Computed values

CdMg₂Se₃ [Cc] / r2SCAN+rVV10 / energy above the convex hull: 17 meV/atom / energy of cohesion: 3.39 eV/atom / calculated density: 4.11 g cm⁻³
Ni₂La₃Ge₂ [Immm] / r²SCAN / ΔEf: -0.69 eV/atom
CsAsCl6 [C2/c] / r2SCAN+rVV10 / effective electron mass along a*: 1.2 m0 / electron effective mass along b: 2.9 m0 / c-axis electron effective mass: 3.7 m0
AlMn₄Ti₄ [I4mm] / r²SCAN / calculated density: 5.72 g cm⁻³ / energy of cohesion: 4.11 eV/atom / N(EF): 0.65 per eV per atom
β-gallium(III) oxide [C2/m], Mo at the Ga position (Mo_Ga) / r²SCAN / E(3+/2+) - E_VBM: 0.68 eV / E(2+/+) - E_VBM: 1.41 eV / E(+/0) - E_VBM: 2.39 eV
Cu₂ThSi₂ [I4/mmm] / r²SCAN / real relative permittivity (n² − k²) at 633 nm: 6.8 / optical dielectric constant (imaginary part, 633 nm): 20
cubic double perovskite MgSr₂TeO₆, CB electrons / r2SCAN with spin–orbit coupling / peak relaxation-time-normalized power factor at 300 K: 2.6 ×10¹⁰ W/(m K² s) / peak relaxation-time-normalized power factor at 600 K: 7.1 ×10¹⁰ W/(m K² s) / peak relaxation-time-normalized power factor at 900 K: 13 ×10¹⁰ W/(m K² s)
Al₁₀Co₃Fe₇ [P2/m] / r²SCAN / maximum atomic magnetic moment μ_max: 2.01 μB / μ0M: 0.00 T / magnitude of the spin polarization at the Fermi level: 0.00 %
Al₅PdCo₂Ti₂ [P4/mbm] / r²SCAN / ΔEf: -0.50 eV/atom
AgRbHCl₃ [C2/m] / r2SCAN+rVV10 / hole mass along the b-axis: 0.91 m0 / effective hole mass along a direction tilted 3° from the c axis: 1.9 m0 / mh* (3° from a*): 14 m0
Ir₅FeW₄ [P4/mmm] / r²SCAN / shear modulus: 189 GPa / E: 478 GPa / lateral contraction ratio ν: 0.26 / calculated density: 20 g cm⁻³ / bulk modulus (K): 336 GPa / universal anisotropy factor AU: 0.61
YGdO₄ [Cm] / DD-RSH-CAM / theoretical Eg: 7.12 eV
ScGe₂SbTe₅ [P3m1], pressurized to 2 GPa / HSE06 / theoretical minimum direct band gap: 0.526 eV / mh* (harmonic average over directions): 0.090 m0
AlMnV [P4/nmm] / r²SCAN / avg. Bader vol. (V): 12.4 Å³ / avg. Bader vol. (Mn): 15.9 Å³ / avg. Bader vol. (Al): 13.5 Å³
Zn₄MoHf [F4̄3m] / r²SCAN / elastic tensor component C11: 276 GPa / elastic tensor component C12: 90.6 GPa / elastic tensor component C44: 93.6 GPa
cubic BaO(100)/hexagonal Al₅C₃N(0001) junction / r2SCAN+rVV10 / W_sep: 0.960 J/m² / minimum interfacial distance: 1.91 Å / interface dipole: -2.08 eV